Heusler YMgZn2 / DFT (r2SCAN) / r2SCAN electron-phonon resistivity at room temperature in the lowest-resistivity direction: 11.36 micro-ohm cm / maximum-to-minimum directional resistivity ratio from the r²SCAN functional: 1 / Ziman resistivity ρe-ph at T = 77 K (r²SCAN): 2.02 micro-ohm cm / r2SCAN phonon-limited TCR at room temperature: 0.35 % per K / τ_Drude (300 K, r2SCAN): 13.5 fs / intraband plasma energy at the r2SCAN level: 5.66 eV
Na2PtH2 (Immm, #71) / DFT (r2SCAN) / r2SCAN electron-phonon resistivity at room temperature in the lowest-resistivity direction: 4.22 micro-ohm cm / maximum-to-minimum directional resistivity ratio from the r²SCAN functional: 52.10 / Ziman resistivity ρe-ph at T = 77 K (r²SCAN): 1.76 micro-ohm cm / r2SCAN phonon-limited TCR at room temperature: 0.388 % per K / Drude relaxation time at room temperature: 28.4 fs / intraband plasma energy at the r2SCAN level: 4.38 eV
Zr2SnB2 (P-6m2) / DFT (r2SCAN) / r2SCAN electron-phonon resistivity at room temperature in the lowest-resistivity direction: 8.30 micro-ohm cm / maximum-to-minimum directional resistivity ratio from the r²SCAN functional: 1.65 / Ziman resistivity ρe-ph at T = 77 K (r²SCAN): 1.14 micro-ohm cm / r2SCAN phonon-limited TCR at room temperature: 0.406 % per K / τ_Drude (300 K, r2SCAN): 21.9 fs / intraband plasma energy at the r2SCAN level: 4.84 eV
LiPtH3 (Pm-3m) / DFT (r2SCAN) / r2SCAN electron-phonon resistivity at room temperature in the lowest-resistivity direction: 3.67 micro-ohm cm / maximum-to-minimum directional resistivity ratio from the r²SCAN functional: 1 / phonon contribution to the electrical resistivity at 77 K (Ziman formula): 0.22 micro-ohm cm / r2SCAN phonon-limited TCR at room temperature: 0.61 % per K / τ_Drude (300 K, r2SCAN): 21.7 fs / intraband plasma energy at the r2SCAN level: 7.84 eV
LaPdGe3 (I4mm, #107) / DFT (r2SCAN) / r2SCAN electron-phonon resistivity at room temperature in the lowest-resistivity direction: 13.72 micro-ohm cm / maximum-to-minimum directional resistivity ratio from the r²SCAN functional: 3.12 / phonon contribution to the electrical resistivity at 77 K (Ziman formula): 3.25 micro-ohm cm / r2SCAN phonon-limited TCR at room temperature: 0.352 % per K / τ_Drude (300 K, r2SCAN): 11.8 fs / intraband plasma energy at the r2SCAN level: 4.85 eV
AuCu3-type YIn3 (Pm-3m) / DFT (r2SCAN) / r2SCAN electron-phonon resistivity at room temperature in the lowest-resistivity direction: 13.24 micro-ohm cm / maximum-to-minimum directional resistivity ratio from the r²SCAN functional: 1 / Ziman resistivity ρe-ph at T = 77 K (r²SCAN): 2.61 micro-ohm cm / r2SCAN phonon-limited TCR at room temperature: 0.35 % per K / τ_Drude (300 K, r2SCAN): 8.6 fs / intraband plasma energy at the r2SCAN level: 6.56 eV
WBeB (P-6m2, #187) / DFT (r2SCAN) / r2SCAN electron-phonon resistivity at room temperature in the lowest-resistivity direction: 6.45 micro-ohm cm / maximum-to-minimum directional resistivity ratio from the r²SCAN functional: 1.47 / Ziman resistivity ρe-ph at T = 77 K (r²SCAN): 1.02 micro-ohm cm / r2SCAN phonon-limited TCR at room temperature: 0.415 % per K / τ_Drude (300 K, r2SCAN): 13.4 fs / intraband plasma energy at the r2SCAN level: 6.68 eV
BaAg2 (P6/mmm) / DFT (r2SCAN) / r2SCAN electron-phonon resistivity at room temperature in the lowest-resistivity direction: 12.20 micro-ohm cm / maximum-to-minimum directional resistivity ratio from the r²SCAN functional: 1.82 / Ziman resistivity ρe-ph at T = 77 K (r²SCAN): 3.23 micro-ohm cm / r2SCAN phonon-limited TCR at room temperature: 0.34 % per K / τ_Drude (300 K, r2SCAN): 20.6 fs / intraband plasma energy at the r2SCAN level: 4.07 eV